DFT results

crystal & symmetry & system & functional & remark & result \\
\hline
La$_5$Sn$_3$As & P6$_3$/mcm, No. 193 & - & r2SCAN & - & volume 32.8 Å^3/atom \\
AlGeO$_3$ & P$\bar{3}$1m, No. 162 & - & r2SCAN & - & frequency of the highest polar LO mode 855 cm⁻¹ \\
UMn$_2$Ge$_2$ & I4/mmm, No. 139 & +3.6% biaxial strain in the (001) plane & HSE06 & - & DOS within ~0.2 eV of E$_F$ 0.287 states/eV per atom; spin polarisation in the vicinity of the Fermi level -15.92 %; highest spin magnetic moment among all atomic sites 4.146 μ_B \\
Al$_2$PSb & R3m, No. 160 & point defect Al$_\text{Sb}^{0}$ (site 1 of 2), 72-atom cell & r2SCAN & doubtful & net magnetic moment of the simulation cell (spin only) 0.500 μ_B; highest spin magnetic moment among all atomic sites 0.078 μ_B \\